Within DFT (PBEsol), Cd3Au2Zn [P4/mmm] is found to have a unit cell volume of 108.7 Å³, a number of formula units Z of 1 and a volume per atom of 18.12 Å³.
Within DFT (LDA), PbH4 [Cmcm] is found to have a volume of the unit cell of 212.9 Å³ and a number of atoms in the cell of 20.
Within DFT (PBEsol), PdNi3GeSi3 [Pm] is found to have a conventional cell volume (Z = 1) of 102.9 Å³.
Within r2SCAN+rVV10, K6HgSe4 [P6_3mc] is found to have a unit cell volume (22 atoms) of 723.6 Å³.
Within DFT (r2SCAN), Fr4ZnAs2 [R-3m] is found to have a unit-cell volume (hexagonal axes, 21 atoms) of 1010 Å³.
Ba2ZrTiN4 [I-4] was studied in DFT (PBEsol), where its unit cell volume equals 283.0 Å³ and its number of formula units Z equals 2.
Within DFT (r2SCAN), InGa3P2As2 [Pm] is found to have a unit cell volume of 182.2 Å³ and a number of formula units Z of 1.
VCoSi [Pnma] was studied in MACE-MPA-0 (machine-learned potential), where its unit-cell volume (12 atoms) equals 144.6 Å³.
NbWMo4 [Cmm2] was studied in r2SCAN+D3(BJ)-ATM+SOC, where its volume of the unit cell (Z = 2) equals 191.0 Å³ and its volume per atom equals 15.92 Å³.
orthorhombic CsSnBr3 was studied in MACE-MPA-0 (machine-learned potential), where its cell volume V equals 790.4 Å³, its number of atoms in the cell equals 20 and its volume per atom equals 39.52 Å³.
Within MEAM (force field), CoFe [Cmme] is found to have a cell volume of 91.09 Å³ and a number of formula units Z of 4.
Cu3Co2ScO8 [R-3m] was studied in DFT (r2SCAN), where its cell volume (hexagonal axes) equals 436.8 Å³ and its number of atoms in the cell equals 42.
KLiTa2Se6 [R3] was studied in DFT (PBEsol), where its conventional cell volume (hexagonal axes) equals 706.7 Å³ and its number of atoms in the cell equals 30.
Within r2SCAN+rVV10, C9H11Cl3N2O5 [P-1] is found to have a unit-cell volume (Z = 2) of 639.6 Å³.
Mo4S7Se [Pm] was studied in GFN1-xTB (tight binding) (remark: doubtful: it relaxed to a cell whose proportions differ from the given one's by over 8%), where its unit cell volume (12 atoms) equals 218.4 Å³.
YAuZn [P63/mmc] was studied in DFT (r2SCAN), where its unit-cell volume equals 123.3 Å³ and its number of formula units Z equals 2.